First-principles data

r²SCAN gives the 99Ru Mössbauer spectrum of Tl6RuF12 in P-1 an isomer shift against Ru metal (Ru) of -0.33 mm/s, a quadrupole coupling (Ru) of 1.36 mm/s, a field gradient Vzz (Ru) of 17.6 ×10²¹ V/m² and a field gradient's asymmetry (Ru) of 0.38.
r²SCAN gives Hf$_3$ScZr$_3$ in P6$_3$/m an interband ε2 (3 eV) of 17 and an interband ε2 (5 eV) of 6.5.
r²SCAN gives Mg$_4$Zr in I4/mmm an interband ε2 (0.5 eV) of 33, an interband ε2 (0.75 eV) of 35, an interband ε2 (1 eV) of 48, an interband ε2 (1.25 eV) of 55, an interband ε2 (1.5 eV) of 46 and an interband ε2 (2 eV) of 34.
r²SCAN predicts that BaIr$_2$O$_5$ in R$\bar{3}$m has a net magnetic moment of 0.00 μB/atom.
a dielectric-dependent hybrid+SOC gives the β-Al$_{1.25}$In$_{0.25}$Ga$_{0.5}$O$_3$/β-(Al$_x$Ga$_{1-x}$)$_2$O$_3$ (x = 0.125) interface, coherently strained to (010)-oriented β-Al$_{1.25}$In$_{0.25}$Ga$_{0.5}$O$_3$ an electron barrier from the first layer into the second of -0.486 eV, a calculated first layer's gap of 6.031 eV and a calculated second layer's gap of 5.378 eV.
r²SCAN predicts that HLi$_4$O$_{15}$P$_5$ in P$\bar{1}$ has a nearest neighbours (H–O) of 1.05 Å, a nearest neighbours (P–O) of 1.48 Å and a nearest neighbours (Li–O) of 1.89 Å.
r²SCAN+rVV10 gives C16H24Br2N4O2S2 in P-1 an energy above hull of 158 meV/atom, a cohesive energy of 4.49 eV/atom and a density of 1.77 g/cm³.
r²SCAN predicts that CoNi3As2 in Ibam has a plasma frequency of 3.52 eV, a rms Fermi velocity of 3.42 ×10⁵ m/s, a resistivity times mean free path of 15.4 ×10⁻¹⁶ Ω m², a lowest plasma frequency of 2.14 eV, a highest plasma frequency of 4.04 eV and a resistivity times mean free path along best axis of 12.0 ×10⁻¹⁶ Ω m².
r²SCAN predicts that the wurtz-stannite Ag$_2$CdGeS$_4$(0 1 0) surface (outermost layer Ag$_2$S$_2$, subsurface GeS, from the bulk band edges) has a surface ionization energy of 5.68 eV.
r²SCAN predicts that CaMg2Se3 in Immm has a field gradient Vzz (Ca) of -1.03 ×10²¹ V/m², a field gradient's asymmetry (Ca) of 0.48, a quadrupole coupling size (Ca) of 1.01 MHz, a highest NQR line (Ca) of 0.212 MHz, a field gradient Vzz (Mg) of 0.54 ×10²¹ V/m² and a field gradient's asymmetry (Mg) of 0.31.
PBEsol+DMFT at 600 K with a fixed double counting predicts that As$_4$CrV$_3$Zr$_4$ in Pm (double counting: fixed, bands: pbesol, kelvin: 600) has a magnetic ions' share of the states at the poorer edge of the gap by DMFT, taken as 0 if there is no gap or a wide band sets it of 0.00 %.
r²SCAN gives rubidium dichromate in C2/c a field gradient Vzz (Rb) of -1.72 ×10²¹ V/m², a field gradient's asymmetry (Rb) of 0.56, a quadrupole coupling size (Rb) of 5.56 MHz, a highest NQR line (Rb) of 2.93 MHz, a field gradient Vzz (Cr) of 3.19 ×10²¹ V/m² and a field gradient's asymmetry (Cr) of 0.32.